DFT results

With r2SCAN meta-GGA, we obtain for the lead lutetium sulfide PbLu2S4 [Pnma, No. 62] a volume of 24 Å³/atom.
With r2SCAN+rVV10, we obtain for the thallium erbium protactinium sulfide Tl3Er3PaS8 [R-3m, No. 166] an electron density of states mass of 3.5 m_e, an effective density of conduction states at 300 K of 1.6e+20 per cm³, a distance to the next conduction band of its spin of 0.00 eV, a hole mass of 38 m_e, a hole density of states mass of 13 m_e and an effective density of valence states at 300 K of 1.1e+21 per cm³.
With r2SCAN meta-GGA, we obtain for YRuZn2 [Pnma] a volume of 18 Å³/atom.
Calculations on F3NO4Sn3 [R3, No. 146] (at 5 gigapascals) with DFT-LDA yield a volume of 14 Å³/atom.
Calculations on Sr3PbO4 [I-43m] with r2SCAN meta-GGA yield a magnetic moment of 0.0 μB/atom.
With r2SCAN meta-GGA, we obtain for CLa5O4 [Immm, No. 71] a volume of 18 Å³/atom.
Calculations on the Cl_O defect in CaSe2O5 (calcium diselenite) [Pbca, No. 61] (8c position, (x, y, z) = (0.1, 0.52, 0.18)) with r2SCAN with HSE06 band edges yield a unpaired electrons (charge +1) of 0.00, a unpaired electrons (charge 0) of 1 and a unpaired electrons (charge -1) of 0.00.
With HSE06+SOC, we obtain for an AlAs0.25P0.75/In0.375Al0.625P heterostructure, (001) orientation, at the in-plane lattice constant of GaAs an electron barrier from the first layer into the second of 0.256 eV, a hole barrier from the first layer into the second of 0.015 eV, a theoretical first layer's gap of 1.870 eV and a theoretical second layer's gap of 2.141 eV.
With r2SCAN+rVV10 and r2SCAN, we obtain for the cadmium zinc selenide CdZnSe2 [R3m, No. 160] an electron Frohlich coupling of 0.375, an electron polaron binding of 10 meV, an electron polaron mass of 0.11 m_e, a hole Frohlich coupling of 0.879, a hole polaron binding of 25 meV and a hole polaron mass of 0.70 m_e.
With r2SCAN+U, we obtain for the manganese vanadium oxide Mn2VO5 [C2/c, No. 15] (for T = 300 K) a lattice thermal conductivity (a) of 4.8 W/(m K), a lattice thermal conductivity (b) of 3.3 W/(m K) and a lattice thermal conductivity (c) of 3.4 W/(m K).
With r2SCAN+rVV10, we obtain for BeGeSb2 [I-42d, No. 122] a rms displacement along one axis at 0 K (Be) of 0.069 Å, a rms displacement along one axis at 0 K (Ge) of 0.041 Å and a rms displacement along one axis at 0 K (Sb) of 0.038 Å.
With r2SCAN+rVV10, we obtain for a face-centered cubic Rh(100)/monoclinic NdSe2(100) junction a shortest distance across of 2.47 Å and an interface dipole of 0.21 eV.